DFT results

Q: What does r²SCAN+U give for LiV8O16 (P1)?
A: The volume of the unit cell (25 atoms) is 240.0 Å³.